Within r²SCAN, Sr2Pt3GaSn4 [#115] is found to have an electrons per atom (filled shells, Pt 5d) of 9.2, a band centre from the Fermi level (filled shells, Pt 5d) of -3.40 eV, an electrons per atom (filled shells, Ga 4s) of 1.2, a band centre from the Fermi level (filled shells, Ga 4s) of -6.39 eV, an electrons per atom (filled shells, Ga 4p) of 2.3 and a band centre from the Fermi level (filled shells, Ga 4p) of -3.74 eV.

Within r²SCAN, Sr2Pd8P [#38] is found to have an absorption of a small sphere in water (400 to 700 nm) of 19 μm²/μm³ and an absorption of a small sphere in water (700 to 1350 nm) of 5.1 μm²/μm³.

Rb3Ac2PuSe6 [C2/m] was studied in r2SCAN+rVV10, where its volume equals 34.5 Å³/atom.

CuGa [#191] was studied in r²SCAN, where its states at the Fermi level per eV per atom of its element (Cu 3d) equals 0.12, its states at the Fermi level per eV per atom of its element (Ga 4s) equals 0.079 and its states at the Fermi level per eV per atom of its element (Ga 4p) equals 0.36.

CsKTa2O6 [#225] was studied in LDA, where its volume equals 12.9 Å³/atom.

CaCu5-type SrCu5 [#191] was studied in r²SCAN, where its resistivity rise at 300 K equals 0.35 % per K, its resistivity at 77 K equals 1.8 μΩ cm, its resistivity of 8nm wire along best of three axes at 300 K equals 13 μΩ cm, its current weighted mean free path at 300 K equals 12 nm, its Drude lifetime at 300 K equals 14 fs and its electronic thermal conductivity by Wiedemann Franz at 300 K equals 71 W/(m K).

Ag3TaSe4 [#215] (at 300 kelvin) was studied in r2SCAN+rVV10, where its lattice thermal conductivity equals 1.7 W/(m K), its isotopically pure lattice thermal conductivity equals 1.7 W/(m K), its lattice thermal conductivity in 100 nm grains equals 1.1 W/(m K), its lattice thermal diffusivity equals 1.3 mm²/s, its isochoric heat capacity equals 1.36 MJ/(m³ K) and its heat capacity weighted anharmonic linewidth percent of frequency equals 2.7.

(Br5)(AsF6) [#15] was studied in HSE06, where its computed band gap equals 2.68 eV.

FeCmTeO6 [#163] was studied in r2SCAN+U, where its energy above hull equals 0.0 meV/atom, its density equals 7.43 g/cm³, its net moment equals 2 μB per formula unit and its formation energy with spin-orbit coupling equals -2.096 eV/atom.

Within r2SCAN with HSE06 band edges, a hydrogen interstitial defect (H(i)) in BaPt2P3 [#14] (at the defect's most favorable μ limit) is found to have a formation energy with Fermi level at valence band top (charge +1) of 0.52 eV, a formation energy with Fermi level at valence band top (charge 0) of 0.98 eV and a formation energy with Fermi level at valence band top (charge -1) of 1.78 eV.

Fe3Co7 [#12] was studied in r²SCAN, where its magnetic moment equals 2.20 μB/atom.

Within AMSET (on r2SCAN's bands), BaLu2O4 [Pnma] is found to have a mobility of electrons in the cell of 53.1 cm²/(V s) and a mobility of holes in the cell of 4.7 cm²/(V s).

CuSbTe [#198] was studied in r²SCAN, where its states at the Fermi level per eV per atom of its element (Cu 3d) equals 0.19, its states at the Fermi level per eV per atom of its element (Sb 5s) equals 0.020, its states at the Fermi level per eV per atom of its element (Sb 5p) equals 0.87, its states at the Fermi level per eV per atom of its element (Te 5s) equals 0.038 and its states at the Fermi level per eV per atom of its element (Te 5p) equals 0.31.

Within r2SCAN with HSE06 band edges, a hydrogen interstitial defect (H(i)) in FeSi4P4 [#1] is found to have a transition level above valence band (+1/-1) of 1.57 eV and a transition level below conduction band (+1/-1) of 0.30 eV.

Within r²SCAN, YPdGa [Pnma] is found to have an absorption of a small sphere in water (400 to 700 nm) of 24 μm²/μm³ and an absorption of a small sphere in water (700 to 1350 nm) of 5.6 μm²/μm³.

Within r2SCAN+U, SrAg2NiF6 [#14] is found to have a magnetic moment of 0.20 μB/atom.